Calculated properties

We ran PBEsol+DMFT on Al₂Co₃V (#123) (+2.4% uniaxial strain along [001]) and found that its γ is 28.092 mJ/(mol K²).

We ran PBEsol+DMFT on HfPdPtZn (#216) and found that its γ is 4.840 mJ/(mol K²).

We ran DFT-r2SCAN on CeOPRh (#129) and found that its energy above hull (E_hull) is 0.0 meV/atom, its cohesive energy is 6.15 eV/atom, its N(EF) is 0.82 per eV per atom, its band value of the electronic specific heat coefficient is 7.76 mJ/(mol K²) and its density ρ is 7.49 g/cm³.

When Ti5Ru (P4/mmm) is calculated with DFT-r2SCAN, the energy above hull (E_hull) is 56 meV/atom, the cohesive energy is 5.19 eV/atom, the N(EF) is 1.03 per eV per atom, the band value of the electronic specific heat coefficient is 14.52 mJ/(mol K²) and the density ρ is 5.75 g/cm³.

We ran DFT-r2SCAN on KMnP (#129) and found that its Cv (T = 50 K) is 18.9 J/(mol K), its Cv (T = 100 K) is 45.3 J/(mol K), its Cv (T = 200 K) is 64.5 J/(mol K), its Cv (T = 298 K) is 69.9 J/(mol K), its Cv (T = 600 K) is 73.5 J/(mol K) and its Cv (T = 1000 K) is 74.4 J/(mol K).

When As₂Pd₃Rh (#72) is calculated with DFT-r2SCAN, the energy above hull (E_hull) is 46 meV/atom, the cohesive energy is 4.31 eV/atom, the N(EF) is 0.41 per eV per atom, the band value of the electronic specific heat coefficient is 5.76 mJ/(mol K²) and the density ρ is 9.99 g/cm³.

We ran r²SCAN+rVV10 on Ca3Zn2Bi4 (C2/m) and found that its energy above hull (E_hull) is 33 meV/atom, its cohesive energy is 2.88 eV/atom, its N(EF) is 0.23 per eV per atom, its band value of the electronic specific heat coefficient is 4.95 mJ/(mol K²), its density ρ is 7.18 g/cm³ and its DFT+SOC formation energy is -0.622 eV/atom.

When HoTl (#221) is calculated with DFT-r2SCAN, the Cv (T = 50 K) is 34.8 J/(mol K), the Cv (T = 100 K) is 45.2 J/(mol K), the Cv (T = 200 K) is 48.6 J/(mol K), the Cv (T = 298 K) is 49.4 J/(mol K), the Cv (T = 600 K) is 49.8 J/(mol K) and the Cv (T = 1000 K) is 49.8 J/(mol K).

When Al₄Ir₃Pt (#123) is calculated with DFT-r2SCAN, the energy above hull (E_hull) is 37 meV/atom, the cohesive energy is 6.20 eV/atom, the N(EF) is 0.17 per eV per atom, the band value of the electronic specific heat coefficient is 3.28 mJ/(mol K²), the density ρ is 13.31 g/cm³ and the DFT+SOC formation energy is -0.987 eV/atom.

We ran PBEsol+DMFT on Hf₃Mn₅Zn₂ (#38) and found that its γ is 56.13 mJ/(mol K²).

When CrS₂Se₄W₂ (#7) is calculated with r²SCAN+rVV10, the energy above hull (E_hull) is 111 meV/atom, the cohesive energy is 4.80 eV/atom, the N(EF) is 0.22 per eV per atom, the band value of the electronic specific heat coefficient is 4.59 mJ/(mol K²), the density ρ is 7.58 g/cm³ and the DFT+SOC formation energy is -0.616 eV/atom.

We ran DFT-r2SCAN on BaAuGa2Sn (Imm2) and found that its energy above hull (E_hull) is 11 meV/atom, its cohesive energy is 3.46 eV/atom, its N(EF) is 0.35 per eV per atom, its band value of the electronic specific heat coefficient is 4.10 mJ/(mol K²), its density ρ is 8.03 g/cm³ and its DFT+SOC formation energy is -0.590 eV/atom.

We ran DFT-r2SCAN on ScCo3Ga2 (P6/mmm) and found that its energy above hull (E_hull) is 62 meV/atom, its cohesive energy is 4.27 eV/atom, its N(EF) is 0.60 per eV per atom, its band value of the electronic specific heat coefficient is 8.46 mJ/(mol K²) and its density ρ is 7.13 g/cm³.

When Ca₅Pt₄ (#12) is calculated with DFT-r2SCAN, the energy above hull (E_hull) is 28 meV/atom, the cohesive energy is 4.59 eV/atom, the N(EF) is 0.27 per eV per atom, the band value of the electronic specific heat coefficient is 5.76 mJ/(mol K²), the density ρ is 7.58 g/cm³ and the DFT+SOC formation energy is -0.867 eV/atom.

When Mn2Cu4InSn (R-3m) is calculated with DFT-r2SCAN, the energy above hull (E_hull) is 43 meV/atom, the cohesive energy is 3.49 eV/atom, the N(EF) is 0.25 per eV per atom, the band value of the electronic specific heat coefficient is 4.80 mJ/(mol K²), the density ρ is 8.40 g/cm³ and the DFT+SOC formation energy is -0.033 eV/atom.

We ran PBEsol+DMFT on CaCo2Si2 (I4/mmm) (on the lattice of CaAg2Si2) and found that its γ is 20.525 mJ/(mol K²).

When V3Nb3Pt2 (Pmm2) is calculated with PBEsol+DMFT, the γ is 48.048 mJ/(mol K²).

When Ir₃Nb (#194) is calculated with PBEsol+DMFT, the γ is 3.308 mJ/(mol K²).

When Sr2Mg3AgSn4 (P-4m2) is calculated with DFT-r2SCAN, the energy above hull (E_hull) is 57 meV/atom, the cohesive energy is 2.89 eV/atom, the N(EF) is 0.28 per eV per atom, the band value of the electronic specific heat coefficient is 6.6 mJ/(mol K²), the density ρ is 5.05 g/cm³ and the DFT+SOC formation energy is -0.430 eV/atom.

When AlMg₇ (#187) is calculated with DFT-r2SCAN, the energy above hull (E_hull) is 21 meV/atom, the cohesive energy is 1.93 eV/atom, the N(EF) is 0.37 per eV per atom, the band value of the electronic specific heat coefficient is 7.04 mJ/(mol K²) and the density ρ is 1.90 g/cm³.

We ran r²SCAN+rVV10 on Bi₅Ca₂Sn (#44) and found that its energy above hull (E_hull) is 79 meV/atom, its cohesive energy is 2.98 eV/atom, its N(EF) is 0.49 per eV per atom, its band value of the electronic specific heat coefficient is 9.12 mJ/(mol K²), its density ρ is 8.65 g/cm³ and its DFT+SOC formation energy is -0.402 eV/atom.

We ran DFT-r2SCAN on AlCr₈V₃ (#156) and found that its energy above hull (E_hull) is 290 meV/atom, its cohesive energy is 3.59 eV/atom, its N(EF) is 0.61 per eV per atom, its band value of the electronic specific heat coefficient is 17.2 mJ/(mol K²) and its density ρ is 6.66 g/cm³.

When amorphous Zn65Ga20Ge15 oxide is calculated with r²SCAN+rVV10 (remark: a learned potential made the glass), the vibrational entropy at 300 K is 2.62 k_B per atom and the zero-point energy (ZPE) is 64.7 meV/atom.

When PdPtSi (#216) is calculated with DFT-PBEsol, the lowest optical phonon frequency at Γ (imaginary shown as negative) is 181.3 1/cm, the average linear thermal expansion coefficient at 300 K is 8.373 10⁻⁶/K, the Grüneisen parameter at 300 K is 2.070, the heat capacity at constant pressure (300 K) is 70.26 J/(mol K) and the entropy at 298.15 K is 93.60 J/(mol K).